Computed values

r2SCAN+rVV10 predicts that C4H8F4O2Te (space group C2/c, no. 15) has a CBM effective mass of 20.00 m_e.